Calculated properties

formula	symmetry	method	remark	result
monoclinic Li₃NiP₂O₈	C2/m	r2SCAN+U	-	total magnetic moment per formula unit 1.00 μB
trigonal VZnRbO₄	P31c	r2SCAN	-	net magnetic moment per f.u. 0.00 Bohr magnetons
orthorhombic Sc₂S₃	Fddd	HSE06	-	total magnetic moment 0.00 μB per formula unit
Ce2In	P63/mmc	r2SCAN	-	net magnetic moment 3.04 μB per formula unit
triclinic CoCsI₄	P-1	r2SCAN+U+rVV10	-	net moment 0.00 μB/formula unit
Ti6In2Al2N3	R-3m	r2SCAN	-	magnetic moment 0.00 μB/formula unit
triclinic Pd₃NiCo₄Fe₂	P1	r2SCAN	another spin order may be lower	total spin moment 14.88 μB/formula unit
tetragonal MnSrH₃	P4/mmm	r2SCAN	-	total magnetic moment 0.00 μB per formula unit